{"formula": "cubic BaF2(111)/orthorhombic Ag5SbS4(110) heterointerface, lattice match 2", "xc": "r2SCAN+rVV10 with HSE06 band edges", "band offset VBM(BaF2) − VBM(Ag5SbS4) [eV]": -3.32, "band offset CBM(BaF2) − CBM(Ag5SbS4) [eV]": 4.03}
{"formula": "R-3m Sb2Te3(0001) on Pnma SrV2O6(100)", "xc": "r2SCAN+rVV10 with HSE06 band edges", "band offset VBM(Sb2Te3) − VBM(SrV2O6) [eV]": 3.70, "band offset CBM(Sb2Te3) − CBM(SrV2O6) [eV]": -0.293}
{"formula": "cubic GaAs(100)/tetragonal Ga2AsP(001) [zincblende (100)] heterointerface, lattice match 4", "xc": "r2SCAN+rVV10 with dielectric-dependent hybrid r2SCAN band edges", "remark": "not checked against measurements", "band offset VBM(GaAs) − VBM(Ga2AsP) [eV]": 0.18, "band offset CBM(GaAs) − CBM(Ga2AsP) [eV]": -0.32}
{"formula": "Pn-3m Cu2O(110) on Pm-3m K3AuO(110)", "xc": "r2SCAN+rVV10 with HSE06 band edges", "band offset VBM(Cu2O) − VBM(K3AuO) [eV]": 0.305, "band offset CBM(Cu2O) − CBM(K3AuO) [eV]": 0.850}
{"formula": "tetragonal AlGaAs2(100) [zincblende (110)]/cubic Ca3SnO(110) heterointerface", "xc": "r2SCAN+rVV10 with HSE06 band edges", "band offset VBM(AlGaAs2) − VBM(Ca3SnO) [eV]": -1.44, "band offset CBM(AlGaAs2) − CBM(Ca3SnO) [eV]": 0.0716}
{"formula": "cubic FeSi(100)/tetragonal FeGa3(001) heterointerface", "xc": "r2SCAN+rVV10 with HSE06 band edges", "band offset VBM(FeSi) − VBM(FeGa3) [eV]": -0.03, "band offset CBM(FeSi) − CBM(FeGa3) [eV]": 0.51}
{"formula": "CaFe2O4-type SrIn2O4(001)/cubic AlP(110) heterointerface", "xc": "r2SCAN+rVV10 with HSE06 band edges", "band offset VBM(SrIn2O4) − VBM(AlP) [eV]": -1.81, "band offset CBM(SrIn2O4) − CBM(AlP) [eV]": -0.591}
{"formula": "orthorhombic SrSi6N8(100)/SnSe(010) [Cmcm] heterointerface, lattice match 2", "xc": "r2SCAN+rVV10 with HSE06 band edges", "band offset VBM(SrSi6N8) − VBM(SnSe) [eV]": -2.87, "band offset CBM(SrSi6N8) − CBM(SnSe) [eV]": 1.08}
{"formula": "rhombohedral KNdS2(10-14)/cubic Si(100) heterointerface", "xc": "r2SCAN+rVV10 with HSE06 band edges", "remark": "4f levels left out", "band offset VBM(KNdS2) − VBM(Si) [eV]": -1.85, "band offset CBM(KNdS2) − CBM(Si) [eV]": 0.103}
{"formula": "P-1 In4Sn3O12(001) on Pnma SrH2(100)", "xc": "r2SCAN+rVV10 with HSE06 band edges", "band offset VBM(In4Sn3O12) − VBM(SrH2) [eV]": -1.91, "band offset CBM(In4Sn3O12) − CBM(SrH2) [eV]": -3.34}
{"formula": "antifluorite Li2O(111)/cubic BP(111)B heterointerface", "xc": "r2SCAN+rVV10 with HSE06 band edges", "band offset VBM(Li2O) − VBM(BP) [eV]": -2.60, "band offset CBM(Li2O) − CBM(BP) [eV]": 2.11}
{"formula": "P-31m SrSb2O6(10-12) on Pbcn Rh2O3(100)", "xc": "r2SCAN+rVV10 with HSE06 band edges", "band offset VBM(SrSb2O6) − VBM(Rh2O3) [eV]": -2.26, "band offset CBM(SrSb2O6) − CBM(Rh2O3) [eV]": 0.03}
{"formula": "cubic BaF2(110)/cubic ZnFe2O4(110) heterointerface", "xc": "r2SCAN+rVV10 with HSE06 band edges", "band offset VBM(BaF2) − VBM(ZnFe2O4) [eV]": -2.78, "band offset CBM(BaF2) − CBM(ZnFe2O4) [eV]": 3.17}
{"formula": "tetragonal CuAlSe2(103)/hexagonal MoSe2(0001) heterointerface, lattice match 2", "xc": "r2SCAN+rVV10 with HSE06 band edges", "band offset VBM(CuAlSe2) − VBM(MoSe2) [eV]": -0.522, "band offset CBM(CuAlSe2) − CBM(MoSe2) [eV]": 0.386}
{"formula": "monoclinic Cu2GeS3(010)/cubic CsF(110) heterointerface", "xc": "r2SCAN+rVV10 with HSE06 band edges", "band offset VBM(Cu2GeS3) − VBM(CsF) [eV]": 3.19, "band offset CBM(Cu2GeS3) − CBM(CsF) [eV]": -2.93}
{"formula": "anti-PbCl2-type Cs2S(001)/tetragonal Cu2ZnGeSe4(001) heterointerface", "xc": "r2SCAN+rVV10 with HSE06 band edges", "band offset VBM(Cs2S) − VBM(Cu2ZnGeSe4) [eV]": -0.499, "band offset CBM(Cs2S) − CBM(Cu2ZnGeSe4) [eV]": 1.92}
{"formula": "palmierite-type Sr3V2O8(0001)/trigonal SiO2(10-10) heterointerface", "xc": "r2SCAN+rVV10 with HSE06 band edges", "band offset VBM(Sr3V2O8) − VBM(SiO2) [eV]": 0.483, "band offset CBM(Sr3V2O8) − CBM(SiO2) [eV]": -2.15}
{"formula": "Fm-3m CaSe(100) on Pm-3m BaZrO3(100)", "xc": "r2SCAN+rVV10 with HSE06 band edges", "band offset VBM(CaSe) − VBM(BaZrO3) [eV]": 2.29, "band offset CBM(CaSe) − CBM(BaZrO3) [eV]": 0.46}
{"formula": "α-SeO2(100)/rhombohedral Al2O3(11-23) heterointerface", "xc": "r2SCAN+rVV10 with HSE06 band edges", "band offset VBM(SeO2) − VBM(Al2O3) [eV]": -3.25, "band offset CBM(SeO2) − CBM(Al2O3) [eV]": -6.43}
{"formula": "tetragonal CdZnTe2(100) [zincblende (110)]/cubic CdTe(110) heterointerface", "xc": "DFT-HSE06", "remark": "not checked against measurements", "band offset VBM(CdZnTe2) − VBM(CdTe) [eV]": 0.07, "band offset CBM(CdZnTe2) − CBM(CdTe) [eV]": 0.31}
{"formula": "cubic AlAs(110)/tetragonal CuAlSe2(110) heterointerface, lattice match 3", "xc": "DFT-HSE06", "remark": "this method missed its lab check", "band offset VBM(AlAs) − VBM(CuAlSe2) [eV]": 0.24, "band offset CBM(AlAs) − CBM(CuAlSe2) [eV]": -0.09}
{"formula": "orthorhombic ThS2(001)/monoclinic HgCdO2(100) heterointerface", "xc": "r2SCAN+rVV10 with HSE06 band edges", "band offset VBM(ThS2) − VBM(HgCdO2) [eV]": 0.73, "band offset CBM(ThS2) − CBM(HgCdO2) [eV]": 0.53}
{"formula": "perovskite NdGaO3(001)/palmierite-type Sr3V2O8(01-12) heterointerface", "xc": "r2SCAN+rVV10 with HSE06 band edges", "remark": "4f levels left out", "band offset VBM(NdGaO3) − VBM(Sr3V2O8) [eV]": 0.531, "band offset CBM(NdGaO3) − CBM(Sr3V2O8) [eV]": 0.974}
{"formula": "trigonal SnSe2(0001)/hexagonal SrCuAs(0001) heterointerface", "xc": "r2SCAN+rVV10 with HSE06 band edges", "band offset VBM(SnSe2) − VBM(SrCuAs) [eV]": -1.24, "band offset CBM(SnSe2) − CBM(SrCuAs) [eV]": -0.495}
{"formula": "trigonal La2O3(0001)/hexagonal InN(10-10) heterointerface", "xc": "r2SCAN+rVV10 with HSE06 band edges", "band offset VBM(La2O3) − VBM(InN) [eV]": -1.30, "band offset CBM(La2O3) − CBM(InN) [eV]": 3.29}
{"formula": "orthorhombic GeSe(100)/orthorhombic SrN6(001) heterointerface", "xc": "r2SCAN+rVV10 with HSE06 band edges", "band offset VBM(GeSe) − VBM(SrN6) [eV]": 3.23, "band offset CBM(GeSe) − CBM(SrN6) [eV]": -0.356}
{"formula": "layered antiperovskite Na4OI2(001)/orthorhombic La4O4Se3(110) heterointerface", "xc": "r2SCAN+rVV10 with HSE06 band edges", "band offset VBM(Na4OI2) − VBM(La4O4Se3) [eV]": -0.94, "band offset CBM(Na4OI2) − CBM(La4O4Se3) [eV]": 0.55}
{"formula": "P-3m1 PtS2(0001) on R3m InSe(0001)", "xc": "r2SCAN+rVV10 with HSE06 band edges", "band offset VBM(PtS2) − VBM(InSe) [eV]": -0.20, "band offset CBM(PtS2) − CBM(InSe) [eV]": -0.12}
{"formula": "cubic MgS(100)/InSe(0001) [P-6m2] heterointerface", "xc": "r2SCAN+rVV10 with HSE06 band edges", "band offset VBM(MgS) − VBM(InSe) [eV]": -0.35, "band offset CBM(MgS) − CBM(InSe) [eV]": 2.38}
{"formula": "P4/nmm Bi2OS2(001) on Fm-3m RbBr(100)", "xc": "r2SCAN+rVV10 with HSE06 band edges", "band offset VBM(Bi2OS2) − VBM(RbBr) [eV]": 1.42, "band offset CBM(Bi2OS2) − CBM(RbBr) [eV]": -3.00}
{"formula": "cubic GaP(100)/spinel MgIn2S4(100) heterointerface", "xc": "r2SCAN+rVV10 with HSE06 band edges", "band offset VBM(GaP) − VBM(MgIn2S4) [eV]": 1.19, "band offset CBM(GaP) − CBM(MgIn2S4) [eV]": 0.68}
{"formula": "I-4 ZnGa2Te4(100) on I-42d AgGaS2(101)", "xc": "r2SCAN+rVV10 with HSE06 band edges", "band offset VBM(ZnGa2Te4) − VBM(AgGaS2) [eV]": -0.14, "band offset CBM(ZnGa2Te4) − CBM(AgGaS2) [eV]": -0.88}